## Tm3FeSi3 (No. 12)
r2SCAN meta-GGA results
remark: metallic, and in good metals electrons carry most of the heat
K/μ: 1.37
compressional wave velocity: 4.95 km s⁻¹
shear-wave speed cs: 3.01 km s⁻¹
average sound speed v_avg: 3.33 km s⁻¹
Debye characteristic temperature: 371 K
κ_min: 0.86 W m-1 K-1

## La5RhGe2 (No. 55)
r2SCAN meta-GGA results
remark: metallic, and in good metals electrons carry most of the heat
K/μ: 2.45
compressional wave velocity: 3.49 km s⁻¹
shear-wave speed cs: 1.80 km s⁻¹
average sound speed v_avg: 2.01 km s⁻¹
Debye characteristic temperature: 194 K
κ_min: 0.42 W m-1 K-1

## Rb(H2SO4)(HSO4) (No. 14)
r2SCAN meta-GGA results
K/μ: 2.05
compressional wave velocity: 3.20 km s⁻¹
shear-wave speed cs: 1.74 km s⁻¹
average sound speed v_avg: 1.94 km s⁻¹
Debye characteristic temperature: 247 K
κ_min: 0.68 W m-1 K-1

## KEuPdO3 (No. 12)
r2SCAN meta-GGA results
K/μ: 1.79
compressional wave velocity: 4.78 km s⁻¹
shear-wave speed cs: 2.71 km s⁻¹
average sound speed v_avg: 3.01 km s⁻¹
Debye characteristic temperature: 362 K
κ_min: 0.92 W m-1 K-1